Computed values

With r²SCAN, we obtain for Ba6Sr21O26 (Fm-3m, no. 225) (remark: the magnetic order is undecided) a total magnetic moment per atom of 0.02 Bohr magnetons per atom.
With r²SCAN+rVV10, we obtain for Fe2P-type Pt2Ge a total magnetic moment per atom of 0.00 Bohr magnetons per atom.
With r²SCAN, we obtain for V2AuSn (I4/mmm, no. 139) a total magnetic moment per atom of 0.00 Bohr magnetons per atom.
Calculations on Cr3Ir13 (Amm2, no. 38) with LDA (remark: doubtful) yield a total magnetic moment per atom of 0.00 Bohr magnetons per atom.
Calculations on Ba2UCuO6 (I4/mmm, no. 139) with r²SCAN+SOC yield a total magnetic moment per atom of 0.10 Bohr magnetons per atom.
With r²SCAN, we obtain for RbLi2SnF8 (P-1, no. 2) a total magnetic moment per atom of 0.08 Bohr magnetons per atom.
With r²SCAN, we obtain for TaNi12Ga3 (P4/mmm, no. 123) a total magnetic moment per atom of 0.12 Bohr magnetons per atom.
Calculations on FeB-type manganese monoboride (Pnma, no. 62) with r²SCAN yield a total magnetic moment per atom of 1.04 Bohr magnetons per atom. Experimentally, it has a saturation moment per atom of 0.96 μB (extrapolated to 0 K).
With r²SCAN, we obtain for Fe2AgGe (P-3, no. 147) (remark: the magnetic order is undecided) a total magnetic moment per atom of 1.23 Bohr magnetons per atom.
With GGA-PBEsol, we obtain for YCo2P2 (I4/mmm) (-1.6% biaxial strain in the (100) plane) a total magnetic moment per atom of 0.23 Bohr magnetons per atom.
Calculations on Mn2Pd3Ni (C2/m, no. 12) (-2.4% [010] uniaxial strain) with optPBE-vdW yield a total magnetic moment per atom of 1.53 Bohr magnetons per atom.
Calculations on Ba7Fe(BO3)6 (P-1, no. 2) with r²SCAN yield a total magnetic moment per atom of 0.12 Bohr magnetons per atom.
Calculations on CdBeTe2 (I-42d, no. 122) with r²SCAN+rVV10 yield a total magnetic moment per atom of 0.00 Bohr magnetons per atom.
Calculations on VPt (Pmma) with r²SCAN yield a total magnetic moment per atom of 0.00 Bohr magnetons per atom.
With HISS, we obtain for SrRuO4F (C2/m, no. 12) a total magnetic moment per atom of 0.14 Bohr magnetons per atom.
Calculations on Zn3BeSe4 (P-43m, no. 215) with r²SCAN+rVV10 yield a total magnetic moment per atom of 0.00 Bohr magnetons per atom.
With r²SCAN, we obtain for CsRb2As (Fm-3m, no. 225) a total magnetic moment per atom of 0.00 Bohr magnetons per atom.
With r²SCAN+rVV10, we obtain for Na2PaBr6 (P4_2/mnm, no. 136) a total magnetic moment per atom of 0.11 Bohr magnetons per atom.
Calculations on MgRh2Cu (P4/mmm, no. 123) with r²SCAN yield a total magnetic moment per atom of 0.22 Bohr magnetons per atom.
Calculations on lead(II) zirconate (Amm2, no. 38) with r²SCAN yield a total magnetic moment per atom of 0.00 Bohr magnetons per atom.
With LDA, we obtain for Ce2Zn17 (R-3m, no. 166) a total magnetic moment per atom of 0.07 Bohr magnetons per atom.
Calculations on CoScZrO5 (P2_1, no. 4) with r²SCAN+U yield a total magnetic moment per atom of 0.00 Bohr magnetons per atom.
With GGA-PBEsol, we obtain for FePd6Ni (P4/mmm) a total magnetic moment per atom of 0.71 Bohr magnetons per atom.
With r²SCAN, we obtain for Sc2InS4 (Fd-3m) a total magnetic moment per atom of 0.00 Bohr magnetons per atom.